Simulation summary

Calculations on the Ba-Pd-Sn compound BaPd<sub>3</sub>Sn in Imma, #74 with r2SCAN yield a DOS at E<sub>F</sub> of 0.43 per eV per atom.

Calculations on MoMn3Ni12 in P4/mmm with r2SCAN yield a DOS at E<sub>F</sub> of 0.53 per eV per atom.

Calculations on Ba3MgZn in Cmcm with r2SCAN yield a DOS at E<sub>F</sub> of 1.01 per eV per atom.

Calculations on Sc<sub>4</sub>C<sub>2</sub>BiP in P-6m2, #187 with r2SCAN yield a DOS at E<sub>F</sub> of 0.16 per eV per atom.

Calculations on the W-Mo compound WMo<sub>3</sub> in Cmcm, #63 with r2SCAN yield a DOS at E<sub>F</sub> of 0.49 per eV per atom.

With r2SCAN, we obtain for Mg6NiRh2 in P42/mnm a DOS at E<sub>F</sub> of 0.49 per eV per atom.

Calculations on CrPt6Cu5 in Immm with r2SCAN yield a DOS at E<sub>F</sub> of 0.58 per eV per atom.

With r2SCAN, we obtain for the Ba-Zn-Al compound Ba<sub>4</sub>ZnAl<sub>3</sub> in Pmm2, #25 a DOS at E<sub>F</sub> of 0.77 per eV per atom.

With r2SCAN, we obtain for calcium rhodium indium germanide (Ca<sub>2</sub>Rh<sub>5</sub>InGe<sub>2</sub>) in P4/mbm, #127 a DOS at E<sub>F</sub> of 0.36 per eV per atom.

Calculations on Co3Ga2Al in P4/mmm with r2SCAN yield a DOS at E<sub>F</sub> of 0.30 per eV per atom.

With r2SCAN, we obtain for the Sc-Pt-Ga compound Sc<sub>3</sub>Pt<sub>2</sub>Ga<sub>3</sub> in P-62m, #189 a DOS at E<sub>F</sub> of 0.52 per eV per atom.

With r2SCAN, we obtain for the La-Pd-Pt-Au compound La<sub>2</sub>PdPtAu in P2<sub>1</sub>/m, #11 a DOS at E<sub>F</sub> of 0.64 per eV per atom.

With r2SCAN, we obtain for the Ba-Cu-Zn compound BaCu<sub>2</sub>Zn<sub>9</sub> in I4<sub>1</sub>/amd, #141 a DOS at E<sub>F</sub> of 0.30 per eV per atom.

With r2SCAN, we obtain for the Sr-Mg-Ga-Sn compound SrMgGaSn<sub>2</sub> in I-4m2, #119 a DOS at E<sub>F</sub> of 0.33 per eV per atom.

With r2SCAN, we obtain for the Mn-Ga compound Mn<sub>3</sub>Ga in Fm-3m, #225 a DOS at E<sub>F</sub> of 0.58 per eV per atom.

Calculations on calcium titanium iridium oxide (Ca<sub>2</sub>TiIrO<sub>6</sub>) in P2<sub>1</sub>/c, #14 with r2SCAN yield a DOS at E<sub>F</sub> of 0.39 per eV per atom.

With r2SCAN, we obtain for HfCrAl4 in Pmma a DOS at E<sub>F</sub> of 0.39 per eV per atom.

With r2SCAN, we obtain for ScRhGe in P4/nmm a DOS at E<sub>F</sub> of 0.42 per eV per atom.

Calculations on the Ti-Nb-Mo compound Ti<sub>6</sub>Nb<sub>2</sub>Mo in P-3m1, #164 with r2SCAN yield a DOS at E<sub>F</sub> of 1.27 per eV per atom.

Calculations on ScCoRh2Ga4 in R-3m with r2SCAN yield a DOS at E<sub>F</sub> of 0.39 per eV per atom.

Calculations on the Sm-Mg-Rh compound Sm<sub>4</sub>MgRh in F-43m, #216 with r2SCAN yield a DOS at E<sub>F</sub> of 0.70 per eV per atom.

With r2SCAN, we obtain for MgV4Rh5 in P4/mmm a DOS at E<sub>F</sub> of 0.77 per eV per atom.

Calculations on Nb6AuIn in Pm-3 with r2SCAN yield a DOS at E<sub>F</sub> of 1.50 per eV per atom.

Calculations on silver palladium gold oxide (AgPd<sub>2</sub>AuO<sub>4</sub>) in P2/m, #10 with r2SCAN yield a DOS at E<sub>F</sub> of 0.069 per eV per atom.

With r2SCAN, we obtain for the Ti-Rh-Ga compound Ti<sub>5</sub>Rh<sub>6</sub>Ga in Immm, #71 a DOS at E<sub>F</sub> of 0.66 per eV per atom.

Calculations on lanthanum gold antimonide (LaAuSb<sub>2</sub>) in P4/nmm, #129 with r2SCAN+rVV10 yield a DOS at E<sub>F</sub> of 0.24 per eV per atom.

With r2SCAN, we obtain for the Zr-Ag-Au compound ZrAg<sub>2</sub>Au in I-4m2, #119 a DOS at E<sub>F</sub> of 0.61 per eV per atom.

With r2SCAN, we obtain for magnesium indium silicide (Mg<sub>5</sub>In<sub>2</sub>Si<sub>2</sub>) in Cmce, #64 a DOS at E<sub>F</sub> of 0.27 per eV per atom.

Calculations on the Ag-Ga-Al compound AgGa<sub>9</sub>Al<sub>2</sub> in C2/m, #12 with r2SCAN yield a DOS at E<sub>F</sub> of 0.34 per eV per atom.

With r2SCAN, we obtain for CaY2Co in C2/m a DOS at E<sub>F</sub> of 0.76 per eV per atom.

With r2SCAN, we obtain for the La-Ni-Ga-Sn compound La<sub>2</sub>Ni<sub>2</sub>Ga<sub>3</sub>Sn in Cmmm, #65 a DOS at E<sub>F</sub> of 0.58 per eV per atom.

Calculations on RbAg2IrCl8 in P-1 with r2SCAN+rVV10 yield a DOS at E<sub>F</sub> of 0.44 per eV per atom.